Computed values

L10 FeNi in P4/mmm; PBE; total spin moment 3.27 μB per formula unit
tetragonal Ag4Mg8ZnAl3Te16 in P-4m2; r2SCAN; total spin moment 0.00 μB per formula unit
monoclinic PbLa3W4O14 in C2/m; r2SCAN+U; total spin moment 7.00 μB per formula unit
HgCr2S4 in Fd-3m; PBE; total spin moment 6.00 μB per formula unit
monoclinic ScUZr2N4 in P2/m; r2SCAN; total spin moment 0.00 μB per formula unit
orthorhombic barium thorium oxide in Pnma; r2SCAN; total spin moment 0.00 μB per formula unit
tetragonal ErPt2Si2 in P4/nmm; PBE (remark: 4f moments left out); total spin moment 0.00 μB per formula unit
cubic CrAu3 in Pm-3m; r2SCAN; total spin moment 4.61 μB per formula unit